| Compound | Symmetry | Case | Theory | Remark | Result |
|---|---|---|---|---|---|
| Si0.74Y0.26O1.87 glass | - | - | a learned potential | - | mass per unit volume 2.941 g/cm³; atomic number density 68.884 atoms/nm³; coordination number averaged over all cations 4.582 |
| CuVS2 | R3m | - | r²SCAN | - | ⟨V_Bader⟩(Cu) 12.9 Å^3; ⟨V_Bader⟩(V) 9.8 Å^3; ⟨V_Bader⟩(S) 19.4 Å^3 |
| K2LiCaBr5 | Cmc2_1 | - | r2SCAN+rVV10 | - | ⟨q_Bader⟩(K) 0.85 e; ⟨q_Bader⟩(Li) 0.90 e; ⟨q_Bader⟩(Ca) 1.56 e; ⟨q_Bader⟩(Br) -0.83 e |
| Cu2MgSnTe4 | I-42m | holes | HSE06 + SOC | - | thermopower S with 1e+18 carriers/cm³ at 300 K 448 μV/K; thermopower S with 1e+19 carriers/cm³ at 300 K 254 μV/K; thermopower S with 1e+20 carriers/cm³ at 300 K 94 μV/K; thermopower S with 1e+21 carriers/cm³ at 300 K 28 μV/K |
| Li2CdCoF6 | R3 | - | r2SCAN+U | - | net spin moment 0.30 μ_B/atom |
| SrBi2O4 | C2/m | Ni on the Bi site, Wyck. 4i, x/a = 0.42, y/b = 0, z/c = 0.73 | r2SCAN+rVV10 with HSE06 band edges | further charges may be stable | PL band width W(300 K) for hole capture by the -1 state 0.59 eV |
| Na2SrCeS4 | P2/m | - | r2SCAN shifted to the HSE06 gap | - | calculated absorption edge offset above E_g 0.33 eV; absorption threshold for vertical transitions at α = 10 μm⁻¹ 2.83 eV; direct-transition absorption coefficient α(589 nm) 0.00 per μm; ideal solar cell efficiency η (thickness L = 0.5 μm, direct absorption) 12.5 % |
| strontium nitrate (Sr(NO3)2) | Pa-3 | Cl on the O site, equilibrated with the crystal's decomposition phases | r2SCAN with HSE06 band edges | - | formation energy at the VBM for charge state +1 1.11 eV; formation energy at the VBM for charge state 0 3.35 eV; formation energy at the VBM for charge state -1 6.36 eV |